Calculated properties

GaSb [P4_2/mnm, No. 136] was studied in r²SCAN, where its unit cell volume equals 243.8 Å³ and its number of formula units Z equals 4.

Within r2SCAN+rVV10, C2H6SeSCl2 [P21] is found to have a volume of the unit cell of 331.7 Å³, a number of formula units Z of 2 and a volume per atom of 13.82 Å³.

Within r²SCAN, Mn2FeCo [C2/m] is found to have a conventional cell volume (24 atoms) of 296.9 Å³.

Within r²SCAN, Ta3Ru2Hg2 [I4/mmm, No. 139] is found to have a cell volume of 245.0 Å³ and a number of atoms in the cell of 14.

Cs2SeS [P21/c] was studied in r2SCAN+rVV10, where its cell volume equals 630.7 Å³ and its number of formula units Z equals 4.

Within SCAN, HfWRuC [P-6m2, No. 187] is found to have a volume of the unit cell of 108.4 Å³, a number of formula units Z of 2 and a volume per atom of 13.55 Å³.

Within r²SCAN, CeOsGeH2 [Cmcm, No. 63] is found to have a unit cell volume (20 atoms) of 257.8 Å³.

Within WC, CaMn4O8 [R-3m] is found to have a volume of the unit cell (hexagonal axes, 39 atoms) of 453.6 Å³.

Within r²SCAN, Sm2SiO5 [C2/c, No. 15] is found to have a unit cell volume of 902.4 Å³ and a number of formula units Z of 8.

Within rigid-ion Morse (force field), ordered Ba0.5Sr0.5ZrO3 [P4/mmm, No. 123] is found to have a unit cell volume of 145.8 Å³ and a number of atoms in the cell of 10.

Within vdW-DF3-opt2, AgBr3 [R-3m, No. 166] is found to have a cell volume V (hexagonal axes) of 366.5 Å³, a number of atoms in the cell of 12 and a volume per atom of 30.54 Å³.

Within SevenNet-l3i5 (machine-learned potential), Ba2CoTaO6 [P4/mmm, No. 123] is found to have a cell volume V (Z = 1) of 138.2 Å³ and a volume per atom of 13.82 Å³.

Ti2V3Ir [R-3m] was studied in r²SCAN, where its volume of the conventional unit cell (hexagonal axes, Z = 3) equals 267.2 Å³.

Within HSE06+D3, CAsF5N2OS2 [P2_1/c, No. 14] is found to have a volume of the unit cell of 708.5 Å³, a number of atoms in the cell of 48 and a volume per atom of 14.76 Å³.

Ag2HgSnTe4 [I-42m, No. 121] was studied in r²SCAN, where its conventional cell volume (Z = 2) equals 544.0 Å³.

Within TM, HfTaSi [P4/nmm, No. 129] is found to have a unit cell volume (Z = 2) of 104.9 Å³.

Within HSE06, SrMgCo2Si2 [P-3m1, No. 164] (remark: doubtful) is found to have a unit-cell volume (Z = 1) of 113.1 Å³.

RuCuAl [I4mm] was studied in GGA-PBE, where its volume of the conventional unit cell (Z = 2) equals 80.19 Å³.

RbNi2Se2 [I4/mmm, No. 139] was studied in GGA-PBE, where its unit cell volume equals 219.4 Å³, its number of formula units Z equals 2 and its volume per atom equals 21.94 Å³.

Within WC, ordered HgBe2Se0.5Te2.5 [P3m1, No. 156] is found to have a cell volume V of 300.8 Å³ and a number of atoms in the cell of 12.

ScCu [Cmcm, No. 63] was studied in r²SCAN, where its volume of the conventional unit cell (8 atoms) equals 140.2 Å³ and its volume per atom equals 17.52 Å³.

Ti2Ni [Fddd] was studied in GGA-PBE, where its conventional cell volume (Z = 16) equals 719.5 Å³.

Within PET-OMat-S (machine-learned potential), La2AlCd [P4/mmm] is found to have a unit cell volume of 115.9 Å³ and a number of atoms in the cell of 4.

Br [I4/m, No. 87] was studied in r2SCAN+D3(BJ), where its unit-cell volume (16 atoms) equals 567.3 Å³.

Within r2SCAN+U, ZrWO4 [I4_1/amd, No. 141] is found to have a cell volume V of 253.9 Å³ and a number of atoms in the cell of 24.

Within HSEsol, BaTiF6 [Fm-3m, No. 225] is found to have a cell volume of 693.3 Å³ and a number of formula units Z of 4.

U2BiSe [R-3m, No. 166] was studied in r²SCAN, where its conventional cell volume (hexagonal axes, 12 atoms) equals 356.4 Å³.

Within GGA-PBEsol, Cd3BeS3Se [R3m, No. 160] is found to have a cell volume V (hexagonal axes) of 538.3 Å³ and a number of formula units Z of 3.

delta-HfN was studied in GGA-PBE, where its unit cell volume (Z = 4) equals 92.08 Å³.

Within r2SCAN+rVV10, CsRbKBi [F-43m, No. 216] is found to have a cell volume V (16 atoms) of 686.7 Å³.

Within SevenNet-0 (machine-learned potential), MgBi2HfO6 [R3] is found to have a volume of the conventional unit cell (hexagonal axes, Z = 3) of 413.2 Å³ and a volume per atom of 13.78 Å³.

Re3Fe [P6_3/mmc, No. 194] was studied in r²SCAN, where its cell volume equals 110.6 Å³ and its number of atoms in the cell equals 8.